Calculated properties

CsEuTaS<sub>4</sub> [P2<sub>1</sub>/m, monoclinic]
functional: r²SCAN+U
mean spins with what they induce (Eu): 6.97 μB